Simulation summary

* Ca2AgNi2V2O8(AsO4) (space group I41/acd, tetragonal): Boltzmann equation in r²SCAN+U off-diagonal share of the phonon thermal conductivity at room temperature (Hubbard-corrected r2SCAN) 26 %, r2SCAN+U average phonon linewidth-to-frequency ratio at room temperature 2.1 %